Task: estimate the r2SCAN+rVV10 result for the 121Sb Mössbauer spectrum of Ca5Sb3O [I4/mcm].
Answer: ⟨δ⟩ relative to InSb 1.12 mm/s

Q: What does DFT (r2SCAN) give for the 121Sb Mössbauer spectrum of SmPdSb2 [P4/nmm]?
A: The ⟨δ⟩ relative to InSb is -0.16 mm/s.

Task: estimate the DFT (r2SCAN) result for the 121Sb Mössbauer spectrum of strontium pyroantimonate weberite.
Answer: ⟨δ⟩ relative to InSb 8.17 mm/s

Q: What does DFT (r2SCAN) give for the 121Sb Mössbauer spectrum of Ni12AlSb3 [P4/mmm]?
A: The ⟨δ⟩ relative to InSb is 2.97 mm/s.